First-principles data

beta-stannous pyrophosphate (001), Sn termination above O
functional: r2SCAN
azimuthally averaged tensile surface stress: 0.9 N/m

La3Co2Al3 (20-1) (C2/m), a half-occupied layer of La termination above La and Al
functional: r2SCAN
azimuthally averaged tensile surface stress: 1.0 N/m

Sn2OF2 (010) (C2/m), Sn termination above 2 F
functional: r²SCAN+rVV10
azimuthally averaged tensile surface stress: -0.2 N/m

MoO3 (molybdenum trioxide) (Pna2_1), (100) face, O termination above a half-occupied layer of O and Mo
functional: r2SCAN
azimuthally averaged tensile surface stress: 1.0 N/m

YbRh (Pm-3m), (111) surface, ending in half a plane of Rh over Yb
functional: r2SCAN
azimuthally averaged tensile surface stress: 2.0 N/m

NiP (nickel monophosphide) (Cmc2_1), (110) face, Ni termination above P
functional: r2SCAN
azimuthally averaged tensile surface stress: 0.2 N/m

Heusler Ni2MnAl (111), a half-occupied layer of Mn termination above Ni
functional: r2SCAN
azimuthally averaged tensile surface stress: 1.6 N/m

Ca3Zn (010) (Cmcm), Ca termination above 2 Ca
functional: r2SCAN
azimuthally averaged tensile surface stress: 0.0 N/m

Ca3SnS4 (110) (P4/mmm), Ca3SnS4 termination above Ca3SnS4
functional: r2SCAN
azimuthally averaged tensile surface stress: 0.9 N/m

Ca3Ni2O7 (100) (Cmc2_1), O termination above Ca
functional: r2SCAN
azimuthally averaged tensile surface stress: 1.6 N/m

CeMg2Ni9 (0001) (R-3m), a half-occupied layer of Ni termination above Mg
functional: r2SCAN
azimuthally averaged tensile surface stress: 1.2 N/m

chalcopyrite CdSnSb2 (001), a half-occupied layer of Sb termination above CdSn
functional: r²SCAN+rVV10
azimuthally averaged tensile surface stress: 0.7 N/m

Ti2InC MAX phase (10-10), In (out of Ti2In) termination above 2 Ti (out of Ti2In) and 2 C
functional: r2SCAN
azimuthally averaged tensile surface stress: 1.6 N/m

WAl2 (0001) (P6_422), WAl2 termination above WAl2
functional: r2SCAN
azimuthally averaged tensile surface stress: 3.2 N/m

MnTa4S8 (10-10) (P6_3/mmc), Ta termination above 2 S
functional: r2SCAN
azimuthally averaged tensile surface stress: 0.9 N/m

Y2IrPtIn4 (Amm2), (010) surface, ending in Y2IrPtIn4 over Y2IrPtIn4
functional: r2SCAN
azimuthally averaged tensile surface stress: 1.7 N/m

Y3HfN4 (Cmmm), (201) surface, ending in N over Y3HfN2
functional: r2SCAN
azimuthally averaged tensile surface stress: 2.6 N/m

Ni2AlO4 (111) (Fd-3m), a half-occupied layer of Ni termination above Al
functional: r2SCAN
azimuthally averaged tensile surface stress: -1.6 N/m

CuV2O6 (copper metavanadate) (P-1), (011) face, O termination above V
functional: r2SCAN
azimuthally averaged tensile surface stress: -0.1 N/m

YbZnIn (P63/mmc), (0001) surface, ending in half a plane of Yb over ZnIn
functional: r2SCAN
azimuthally averaged tensile surface stress: 0.0 N/m

Sr2ZnBi2 (011) (Ibam), Bi termination above Sr
functional: r²SCAN+rVV10
azimuthally averaged tensile surface stress: 0.6 N/m

Fe3SnGe (01-12) (R-3m), FeGe termination above 2 Fe
functional: r2SCAN
azimuthally averaged tensile surface stress: 0.9 N/m

LiBeAs (101) (P4/nmm), Li termination above Be
functional: r2SCAN
azimuthally averaged tensile surface stress: 0.5 N/m

Mg5Rh2 (P63/mmc), (10-11) surface, ending in half a plane of Mg over Mg and 2 Rh
functional: r2SCAN
azimuthally averaged tensile surface stress: 0.4 N/m